formula; symmetry; functional; result
Pr3Ni; Pnma; DFT-r2SCAN; "ω_p 1.92 eV; root mean square (RMS) electron velocity on the Fermi surface 2.15 ×10⁵ m/s; figure of merit ρ_0λ 31.1 ×10⁻¹⁶ Ω m²; plasma frequency along the direction where it is lowest 1.77 eV; plasma frequency along the direction where it is highest 2.04 eV; ρ_0λ along the best axis 27.9 ×10⁻¹⁶ Ω m²"
Sr2PtGa3Al4; P-4m2; DFT-r2SCAN; "ω_p 4.36 eV; root mean square (RMS) electron velocity on the Fermi surface 7.27 ×10⁵ m/s; figure of merit ρ_0λ 20.1 ×10⁻¹⁶ Ω m²; plasma frequency along the direction where it is lowest 2.59 eV; plasma frequency along the direction where it is highest 5.01 eV; ρ_0λ along the best axis 15.3 ×10⁻¹⁶ Ω m²"
YAg2Zn9; R-3m, no. 166; DFT-r2SCAN; "ω_p 3.78 eV; root mean square (RMS) electron velocity on the Fermi surface 6.54 ×10⁵ m/s; figure of merit ρ_0λ 23.6 ×10⁻¹⁶ Ω m²; plasma frequency along the direction where it is lowest 3.52 eV; plasma frequency along the direction where it is highest 3.90 eV; ρ_0λ along the best axis 21.9 ×10⁻¹⁶ Ω m²"
TaNi4Al5; P4/mmm, no. 123; DFT-r2SCAN; "ω_p 4.73 eV; root mean square (RMS) electron velocity on the Fermi surface 5.47 ×10⁵ m/s; figure of merit ρ_0λ 12.6 ×10⁻¹⁶ Ω m²; plasma frequency along the direction where it is lowest 3.72 eV; plasma frequency along the direction where it is highest 5.16 eV; ρ_0λ along the best axis 10.7 ×10⁻¹⁶ Ω m²"
Ca2RuIrGe2; Ibam; DFT-r2SCAN; "ω_p 2.66 eV; root mean square (RMS) electron velocity on the Fermi surface 3.13 ×10⁵ m/s; figure of merit ρ_0λ 23.5 ×10⁻¹⁶ Ω m²; plasma frequency along the direction where it is lowest 1.74 eV; plasma frequency along the direction where it is highest 3.04 eV; ρ_0λ along the best axis 19.2 ×10⁻¹⁶ Ω m²"
La2PtGa; P21/m; DFT-r2SCAN; "ω_p 3.03 eV; root mean square (RMS) electron velocity on the Fermi surface 3.52 ×10⁵ m/s; figure of merit ρ_0λ 20.4 ×10⁻¹⁶ Ω m²; plasma frequency along the direction where it is lowest 2.55 eV; plasma frequency along the direction where it is highest 3.58 eV; ρ_0λ along the best axis 14.7 ×10⁻¹⁶ Ω m²"
Ba2Pd6AsP; R-3m, no. 166; DFT-r2SCAN; "ω_p 2.81 eV; root mean square (RMS) electron velocity on the Fermi surface 3.51 ×10⁵ m/s; figure of merit ρ_0λ 24.4 ×10⁻¹⁶ Ω m²; plasma frequency along the direction where it is lowest 2.30 eV; plasma frequency along the direction where it is highest 3.03 eV; ρ_0λ along the best axis 21.6 ×10⁻¹⁶ Ω m²"
Zr4Mo2C3P3; C2/c, no. 15; DFT-r2SCAN; "ω_p 2.53 eV; root mean square (RMS) electron velocity on the Fermi surface 3.55 ×10⁵ m/s; figure of merit ρ_0λ 28.6 ×10⁻¹⁶ Ω m²; plasma frequency along the direction where it is lowest 2.38 eV; plasma frequency along the direction where it is highest 2.69 eV; ρ_0λ along the best axis 25.0 ×10⁻¹⁶ Ω m²"
PrNi2As2; P4/nmm, no. 129; DFT-r2SCAN; "ω_p 3.89 eV; root mean square (RMS) electron velocity on the Fermi surface 5.38 ×10⁵ m/s; figure of merit ρ_0λ 18.5 ×10⁻¹⁶ Ω m²; plasma frequency along the direction where it is lowest 3.07 eV; plasma frequency along the direction where it is highest 4.24 eV; ρ_0λ along the best axis 15.2 ×10⁻¹⁶ Ω m²"
Gd6C3Cl5; C2/m, no. 12; DFT-r2SCAN; "ω_p 1.51 eV; root mean square (RMS) electron velocity on the Fermi surface 4.31 ×10⁵ m/s; figure of merit ρ_0λ 98.7 ×10⁻¹⁶ Ω m²; plasma frequency along the direction where it is lowest 0.20 eV; plasma frequency along the direction where it is highest 2.57 eV; ρ_0λ along the best axis 35.0 ×10⁻¹⁶ Ω m²"
HfPd12Au6; R-3, no. 148; DFT-r2SCAN; "ω_p 3.84 eV; root mean square (RMS) electron velocity on the Fermi surface 5.04 ×10⁵ m/s; figure of merit ρ_0λ 19.4 ×10⁻¹⁶ Ω m²; plasma frequency along the direction where it is lowest 3.17 eV; plasma frequency along the direction where it is highest 4.91 eV; ρ_0λ along the best axis 12.2 ×10⁻¹⁶ Ω m²"
Zr5CN4; R-3m, no. 166; DFT-r2SCAN; "ω_p 6.93 eV; root mean square (RMS) electron velocity on the Fermi surface 8.71 ×10⁵ m/s; figure of merit ρ_0λ 9.36 ×10⁻¹⁶ Ω m²; plasma frequency along the direction where it is lowest 6.48 eV; plasma frequency along the direction where it is highest 7.14 eV; ρ_0λ along the best axis 8.84 ×10⁻¹⁶ Ω m²"
ScCrC2; P63/mmc, no. 194; DFT-r2SCAN; "ω_p 3.35 eV; root mean square (RMS) electron velocity on the Fermi surface 3.52 ×10⁵ m/s; figure of merit ρ_0λ 15.8 ×10⁻¹⁶ Ω m²; plasma frequency along the direction where it is lowest 2.69 eV; plasma frequency along the direction where it is highest 3.64 eV; ρ_0λ along the best axis 13.3 ×10⁻¹⁶ Ω m²"
Sr3In2Al; Pnma; DFT-r2SCAN; "ω_p 1.65 eV; root mean square (RMS) electron velocity on the Fermi surface 2.66 ×10⁵ m/s; figure of merit ρ_0λ 56.2 ×10⁻¹⁶ Ω m²; plasma frequency along the direction where it is lowest 0.93 eV; plasma frequency along the direction where it is highest 2.49 eV; ρ_0λ along the best axis 28.5 ×10⁻¹⁶ Ω m²"
MnAl2; Cmmm; DFT-r2SCAN; "ω_p 3.19 eV; root mean square (RMS) electron velocity on the Fermi surface 4.33 ×10⁵ m/s; figure of merit ρ_0λ 24.1 ×10⁻¹⁶ Ω m²; plasma frequency along the direction where it is lowest 2.20 eV; plasma frequency along the direction where it is highest 3.92 eV; ρ_0λ along the best axis 16.5 ×10⁻¹⁶ Ω m²"
Ba2Pd6InP; R-3m; DFT-r2SCAN; "ω_p 0.76 eV; root mean square (RMS) electron velocity on the Fermi surface 2.22 ×10⁵ m/s; figure of merit ρ_0λ 237 ×10⁻¹⁶ Ω m²; plasma frequency along the direction where it is lowest 0.58 eV; plasma frequency along the direction where it is highest 0.83 eV; ρ_0λ along the best axis 199 ×10⁻¹⁶ Ω m²"
Ga3Al8; C2/m, no. 12; DFT-r2SCAN; "ω_p 10.80 eV; root mean square (RMS) electron velocity on the Fermi surface 14.1 ×10⁵ m/s; figure of merit ρ_0λ 6.25 ×10⁻¹⁶ Ω m²; plasma frequency along the direction where it is lowest 10.50 eV; plasma frequency along the direction where it is highest 11.06 eV; ρ_0λ along the best axis 6.01 ×10⁻¹⁶ Ω m²"
Pd4SnGe; Pnma, no. 62; DFT-r2SCAN; "ω_p 4.29 eV; root mean square (RMS) electron velocity on the Fermi surface 7.49 ×10⁵ m/s; figure of merit ρ_0λ 21.0 ×10⁻¹⁶ Ω m²; plasma frequency along the direction where it is lowest 3.97 eV; plasma frequency along the direction where it is highest 4.82 eV; ρ_0λ along the best axis 16.5 ×10⁻¹⁶ Ω m²"
CaIrGa3; I4mm; DFT-r2SCAN; "ω_p 5.68 eV; root mean square (RMS) electron velocity on the Fermi surface 7.15 ×10⁵ m/s; figure of merit ρ_0λ 11.5 ×10⁻¹⁶ Ω m²; plasma frequency along the direction where it is lowest 5.17 eV; plasma frequency along the direction where it is highest 5.91 eV; ρ_0λ along the best axis 10.6 ×10⁻¹⁶ Ω m²"
LaMg3Pt; P21/m, no. 11; DFT-r2SCAN; "ω_p 3.44 eV; root mean square (RMS) electron velocity on the Fermi surface 4.80 ×10⁵ m/s; figure of merit ρ_0λ 21.5 ×10⁻¹⁶ Ω m²; plasma frequency along the direction where it is lowest 2.84 eV; plasma frequency along the direction where it is highest 4.00 eV; ρ_0λ along the best axis 17.0 ×10⁻¹⁶ Ω m²"
Hf2Ni2P3; C2/m, no. 12; DFT-r2SCAN; "ω_p 2.58 eV; root mean square (RMS) electron velocity on the Fermi surface 3.16 ×10⁵ m/s; figure of merit ρ_0λ 25.9 ×10⁻¹⁶ Ω m²; plasma frequency along the direction where it is lowest 2.51 eV; plasma frequency along the direction where it is highest 2.62 eV; ρ_0λ along the best axis 24.0 ×10⁻¹⁶ Ω m²"
Y6SbS5; C2/m, no. 12; DFT-r2SCAN; "ω_p 3.81 eV; root mean square (RMS) electron velocity on the Fermi surface 5.52 ×10⁵ m/s; figure of merit ρ_0λ 20.0 ×10⁻¹⁶ Ω m²; plasma frequency along the direction where it is lowest 3.37 eV; plasma frequency along the direction where it is highest 4.05 eV; ρ_0λ along the best axis 18.4 ×10⁻¹⁶ Ω m²"
Ag3BiO4; P-43n, no. 218; DFT-r2SCAN; "ω_p 2.08 eV; root mean square (RMS) electron velocity on the Fermi surface 2.21 ×10⁵ m/s; figure of merit ρ_0λ 28.2 ×10⁻¹⁶ Ω m²"
Sr2Rh; Fm-3m; DFT-r2SCAN; "ω_p 3.29 eV; root mean square (RMS) electron velocity on the Fermi surface 3.41 ×10⁵ m/s; figure of merit ρ_0λ 16.8 ×10⁻¹⁶ Ω m²"
TaRu4Ga3; I4/mmm, no. 139; DFT-r2SCAN; "ω_p 4.72 eV; root mean square (RMS) electron velocity on the Fermi surface 5.19 ×10⁵ m/s; figure of merit ρ_0λ 12.2 ×10⁻¹⁶ Ω m²; plasma frequency along the direction where it is lowest 4.28 eV; plasma frequency along the direction where it is highest 4.93 eV; ρ_0λ along the best axis 11.8 ×10⁻¹⁶ Ω m²"
Yb2Ga; Pnma; DFT-r2SCAN; "ω_p 1.56 eV; root mean square (RMS) electron velocity on the Fermi surface 1.23 ×10⁵ m/s; figure of merit ρ_0λ 28.1 ×10⁻¹⁶ Ω m²; plasma frequency along the direction where it is lowest 1.30 eV; plasma frequency along the direction where it is highest 1.87 eV; ρ_0λ along the best axis 20.6 ×10⁻¹⁶ Ω m²"
ScTe3; Cmcm, no. 63; r2SCAN+rVV10; "ω_p 6.10 eV; root mean square (RMS) electron velocity on the Fermi surface 13.7 ×10⁵ m/s; figure of merit ρ_0λ 19.5 ×10⁻¹⁶ Ω m²; plasma frequency along the direction where it is lowest 0.58 eV; plasma frequency along the direction where it is highest 7.69 eV; ρ_0λ along the best axis 12.4 ×10⁻¹⁶ Ω m²"
LaAu3Ge2; C2/m, no. 12; DFT-r2SCAN; "ω_p 3.47 eV; root mean square (RMS) electron velocity on the Fermi surface 5.90 ×10⁵ m/s; figure of merit ρ_0λ 25.5 ×10⁻¹⁶ Ω m²; plasma frequency along the direction where it is lowest 2.30 eV; plasma frequency along the direction where it is highest 4.58 eV; ρ_0λ along the best axis 15.1 ×10⁻¹⁶ Ω m²"
Fe3Si; Fm-3m; DFT-r2SCAN; "ω_p 6.29 eV; root mean square (RMS) electron velocity on the Fermi surface 4.94 ×10⁵ m/s; figure of merit ρ_0λ 7.02 ×10⁻¹⁶ Ω m²; spin polarization of the current 53 %"
Co2NiSi2; Pmma, no. 51; DFT-r2SCAN; "ω_p 4.28 eV; root mean square (RMS) electron velocity on the Fermi surface 4.38 ×10⁵ m/s; figure of merit ρ_0λ 12.6 ×10⁻¹⁶ Ω m²; plasma frequency along the direction where it is lowest 2.36 eV; plasma frequency along the direction where it is highest 6.57 eV; ρ_0λ along the best axis 5.88 ×10⁻¹⁶ Ω m²"
Ba3CuAu; C2/m, no. 12; r2SCAN+rVV10; "ω_p 1.93 eV; root mean square (RMS) electron velocity on the Fermi surface 2.69 ×10⁵ m/s; figure of merit ρ_0λ 39.3 ×10⁻¹⁶ Ω m²; plasma frequency along the direction where it is lowest 1.57 eV; plasma frequency along the direction where it is highest 2.17 eV; ρ_0λ along the best axis 32.8 ×10⁻¹⁶ Ω m²"
La3Pd4Si2; C2/m, no. 12; DFT-r2SCAN; "ω_p 2.91 eV; root mean square (RMS) electron velocity on the Fermi surface 3.39 ×10⁵ m/s; figure of merit ρ_0λ 23.4 ×10⁻¹⁶ Ω m²; plasma frequency along the direction where it is lowest 1.71 eV; plasma frequency along the direction where it is highest 3.46 eV; ρ_0λ along the best axis 17.0 ×10⁻¹⁶ Ω m²"